Computed values

Hf7SiO16 [P1] by DFT-HSE06 => calculated band gap 6.11 eV
IrZnB [P21/m] by DFT-r2SCAN => abs(CQ) for B 0.881 MHz, highest B NQR frequency 0.440 MHz
Ta2O5 [Cmcm], at 600 K by DFT-r2SCAN => 50% thermal conductivity accumulation frequency at 100 nm grain size 66 cm-1, 90% thermal conductivity accumulation frequency at 100 nm grain size 402 cm-1
Gd6TeO12 [R-3] by DFT-r2SCAN => AFM–PM transition temperature TN 4.0 K, TMF 11 K, ΘCW -27 K, bandwidth of the spin-wave dispersion 0.95 meV, maximum magnon velocity 0.34 km s⁻¹
GePoS [P21/m] by rev-vdW-DF2 => calculated density 6.856 g/cm^3, mean nearest-neighbour (NN) spacing 2.690 Å, a-axis lattice constant 6.215 Å, unit-cell parameter b 3.728 Å, length of lattice vector c 6.557 Å, conventional-cell β 90.21 degrees
C24H20BRb [I-42m] by r2SCAN+rVV10 => average Rb Bader charge 0.84 e, average B Bader charge 1.99 e, average C Bader charge -0.15 e, average H Bader charge 0.04 e
RuSi [Immm] by DFT-r2SCAN => minimum ruthenium–silicon bond distance d_min 2.43 Å, closest Si–Si contact distance 2.43 Å
InAl5P2As4 [P1] by DFT-PBEsol => directional harmonic mean hole mass ⟨1/mh*⟩⁻¹ 0.251 m_0